Calculated properties

Formula & Symmetry & System & Functional & Result \\
\hline
tetragonal Cu2ZnGeS4 (001) covered by tetragonal WO3 (001) & - & - & r²SCAN+rVV10 with HSE06 band edges & valence band offset ΔE$_{v}$ (positive if lower in the substrate) -1.61 eV; conduction band offset ΔE$_{c}$ (positive if lower in the substrate) -1.61 eV \\
BaIn$_{2}$Se$_{4}$ & Fddd & Tm substitutional on In (TmIn), Wyck. 32h, x/a = 0.09, y/b = 0.3, z/c = 0.25 & r²SCAN+rVV10 with HSE06 band edges & zero-phonon line (ZPL) for hole capture at q = -2 2.16 eV; relaxation energy for hole capture in charge state -2 0.51 eV; average vibrational quantum for hole capture by a center of charge -2 15 meV; lower bound on the Huang–Rhys factor S for hole capture in charge state -2 33.7; classical activation barrier to radiationless hole capture at a centre of charge -2 1.31 eV; emission peak energy for radiative hole capture in charge state -2 1.64 eV \\
ScZrFeSi2 & C2/m & - & r2SCAN & net magnetization 0.00 μ_B/atom \\
Ti$_{6}$Ga$_{2}$N & P4/mmm & - & r2SCAN & B$_{0}$ 142 GPa \\